1. zinc silicon nitride in P3m1: hybrid DFT (HSE06) volume of the conventional unit cell (4 atoms) 43.52 Å³
2. KLaSn2O6 in P4/mmm: DFT (PBEsol) volume of the conventional unit cell 134.2 Å³, number of atoms in the cell 10
3. Ti3Pt3GeSi2 in Imm2: rev-vdW-DF2 volume of the conventional unit cell 311.0 Å³, number of atoms in the cell 18
4. Hf2W2C3 in P-1: PET-OMAD-S (machine-learned potential) volume of the conventional unit cell (Z = 1) 87.63 Å³
5. Li in Fm-3m: WC volume of the conventional unit cell 79.82 Å³, number of atoms in the cell 4
6. NbMnSb in F-43m: DFT (r2SCAN) volume of the conventional unit cell 225.0 Å³, number of atoms in the cell 12
7. BaLi2GeS4 in I-42m: DFT (r2SCAN) volume of the conventional unit cell (16 atoms) 361.8 Å³, volume per atom 22.61 Å³
8. InGa3P2As2 in R3m: DFT (r2SCAN) volume of the conventional unit cell (hexagonal axes, 24 atoms) 547.9 Å³
9. niobium(IV) oxide in I41/amd: DFT (r2SCAN) volume of the conventional unit cell 141.8 Å³, number of formula units Z 4
10. Mg2TeS in I-42d: r²SCAN+rVV10 volume of the conventional unit cell (16 atoms) 438.4 Å³
11. TiGePo in I4/mmm: r²SCAN+rVV10 volume of the conventional unit cell 273.4 Å³, number of atoms in the cell 12, volume per atom 22.78 Å³
12. Ti4VB6 in Cmmm: DFT (r2SCAN) volume of the conventional unit cell (Z = 2) 214.7 Å³